Q: What does hybrid DFT (HSE06) give for iodine incorporated on the oxygen site in melt-quenched amorphous O71.43Ta28.57 (mean over sites) (remark: this method missed its lab check; a learned potential made the glass; only 3 of 6 sites gave a value)?
A: The ε_vert(-1→0) − E_VBM is 3.42 eV and the EC − Et, vertical transition -1 → 0 is 1.51 eV.

Task: estimate the hybrid DFT (HSE06) result for Fe replacing In (Fe<sub>In</sub>) in non-crystalline InGaZnO (atomic ratio In:Ga:Zn:O = 14.3:14.3:14.3:57.1) (site-to-site average) (remark: this method missed its lab check; a learned potential made the glass).
Answer: ε_vert(+1→0) − E_VBM 2.05 eV, EC − Et, vertical transition +1 → 0 0.64 eV, ε_vert(-1→0) − E_VBM 1.92 eV and EC − Et, vertical transition -1 → 0 0.77 eV

Task: estimate the hybrid DFT (HSE06) result for Nb on Zr's site in amorphous ZrO2 (mean over sites) (remark: this method missed its lab check; a learned potential made the glass).
Answer: ε_vert(+1→0) − E_VBM 4.72 eV, EC − Et, vertical transition +1 → 0 0.49 eV, ε_vert(0→+1) − E_VBM 2.68 eV, EC − Et, vertical transition 0 → +1 2.53 eV, ε_vert(-1→0) − E_VBM 3.45 eV and EC − Et, vertical transition -1 → 0 1.76 eV

Task: estimate the hybrid DFT (HSE06) result for the carbon interstitial in melt-quenched amorphous Si40N40O20 (mean over sites) (remark: this method missed its lab check in oxides; a learned potential made the glass).
Answer: ε_vert(+2→+1) − E_VBM 3.12 eV, EC − Et, vertical transition +2 → +1 1.65 eV, ε_vert(+1→+2) − E_VBM -0.21 eV, EC − Et, vertical transition +1 → +2 4.90 eV, ε_vert(+1→0) − E_VBM 2.78 eV and EC − Et, vertical transition +1 → 0 1.91 eV